We ran DFT-r2SCAN on tetragonal YVRu2 (space group P4/mmm, #123) and found that its color coordinate L* is 83, its color coordinate a* is -1, its CIELAB yellow-blue coordinate b* is 0.00 and its metric chroma C*_ab is 1.
We ran DFT-r2SCAN on tetragonal CrRhAl5 (space group P4/mmm, #123) and found that its color coordinate L* is 77, its color coordinate a* is -1, its CIELAB yellow-blue coordinate b* is 4 and its metric chroma C*_ab is 4.
We ran DFT-r2SCAN on B2 RuAl (space group Pm-3m, #221) and found that its color coordinate L* is 63, its color coordinate a* is 34, its CIELAB yellow-blue coordinate b* is -1 and its metric chroma C*_ab is 34.
When orthorhombic Mg2Rh2In (space group Immm, #71) is calculated with DFT-r2SCAN, the color coordinate L* is 79, the color coordinate a* is -1, the CIELAB yellow-blue coordinate b* is 6 and the metric chroma C*_ab is 6.
We ran DFT-r2SCAN on tetragonal Ti2MoRh (space group P4/mmm, #123) and found that its color coordinate L* is 81, its color coordinate a* is 2, its CIELAB yellow-blue coordinate b* is 6 and its metric chroma C*_ab is 6.
When cubic Mg3Ni20B6 (space group Fm-3m, #225) is calculated with DFT-r2SCAN, the color coordinate L* is 80, the color coordinate a* is 0.00, the CIELAB yellow-blue coordinate b* is 11 and the metric chroma C*_ab is 11.
When TaNb6Ir (space group Cmmm) is calculated with DFT-r2SCAN, the color coordinate L* is 84, the color coordinate a* is -1, the CIELAB yellow-blue coordinate b* is 6 and the metric chroma C*_ab is 6.
We ran DFT-r2SCAN on orthorhombic HfNiGe (space group Pnma, #62) and found that its color coordinate L* is 75, its color coordinate a* is 2, its CIELAB yellow-blue coordinate b* is 3 and its metric chroma C*_ab is 4.
When hexagonal Sc2AsTe (space group P63/mmc, #194) is calculated with DFT-r2SCAN, the color coordinate L* is 65, the color coordinate a* is 3, the CIELAB yellow-blue coordinate b* is 0.00 and the metric chroma C*_ab is 3.
When tetragonal AuZnIn4 (space group P4/mmm, #123) is calculated with DFT-r2SCAN, the color coordinate L* is 93, the color coordinate a* is -2, the CIELAB yellow-blue coordinate b* is 3 and the metric chroma C*_ab is 4.
We ran DFT-r2SCAN on monoclinic La3Mg2Sn4 (space group C2/m, #12) and found that its color coordinate L* is 76, its color coordinate a* is 0.00, its CIELAB yellow-blue coordinate b* is -2 and its metric chroma C*_ab is 2.
We ran DFT-r2SCAN on rhombohedral Sr2Au6ZnSi (space group R-3m, #166) and found that its color coordinate L* is 81, its color coordinate a* is 3, its CIELAB yellow-blue coordinate b* is 7 and its metric chroma C*_ab is 8.
We ran DFT-r2SCAN on orthorhombic BaPdGa4 (space group Pmma, #51) and found that its color coordinate L* is 81, its color coordinate a* is -2, its CIELAB yellow-blue coordinate b* is -3 and its metric chroma C*_ab is 4.
When Sc2MnNi9 (space group P4/mmm) is calculated with DFT-r2SCAN, the color coordinate L* is 82, the color coordinate a* is -2, the CIELAB yellow-blue coordinate b* is 2 and the metric chroma C*_ab is 2.
When tetragonal TaNi7P2 (space group I4/mmm, #139) is calculated with DFT-r2SCAN, the color coordinate L* is 80, the color coordinate a* is 4, the CIELAB yellow-blue coordinate b* is 4 and the metric chroma C*_ab is 6.
When TaPd7 (space group I4/mmm) is calculated with DFT-r2SCAN, the color coordinate L* is 84, the color coordinate a* is 1, the CIELAB yellow-blue coordinate b* is 4 and the metric chroma C*_ab is 4.
When tetragonal LuNiBC (space group P4/nmm, #129) is calculated with DFT-r2SCAN, the color coordinate L* is 76, the color coordinate a* is 1, the CIELAB yellow-blue coordinate b* is 0.00 and the metric chroma C*_ab is 1.
We ran DFT-r2SCAN on tetragonal Hf3Pd (space group P4/mmm, #123) and found that its color coordinate L* is 83, its color coordinate a* is 0.00, its CIELAB yellow-blue coordinate b* is 7 and its metric chroma C*_ab is 7.
When tetragonal Hf3NbRu2 (space group P4/mmm, #123) is calculated with DFT-r2SCAN, the color coordinate L* is 79, the color coordinate a* is 1, the CIELAB yellow-blue coordinate b* is 7 and the metric chroma C*_ab is 7.
We ran r²SCAN+rVV10 on NiAs-type ScTe and found that its color coordinate L* is 55, its color coordinate a* is 7, its CIELAB yellow-blue coordinate b* is -3 and its metric chroma C*_ab is 7.
When rhombohedral SrPt2In (space group R-3m, #166) is calculated with DFT-r2SCAN, the color coordinate L* is 80, the color coordinate a* is -1, the CIELAB yellow-blue coordinate b* is 12 and the metric chroma C*_ab is 12.
We ran DFT-r2SCAN on TiPdPtCu (space group F-43m) and found that its color coordinate L* is 77, its color coordinate a* is 2, its CIELAB yellow-blue coordinate b* is -6 and its metric chroma C*_ab is 7.
When monoclinic Ti4CN3 (space group P2/c, #13) is calculated with DFT-r2SCAN, the color coordinate L* is 60, the color coordinate a* is 33, the CIELAB yellow-blue coordinate b* is 6 and the metric chroma C*_ab is 33.
We ran r²SCAN+rVV10 on SrCuBi (space group P63/mmc) and found that its color coordinate L* is 80, its color coordinate a* is -4, its CIELAB yellow-blue coordinate b* is 6 and its metric chroma C*_ab is 7.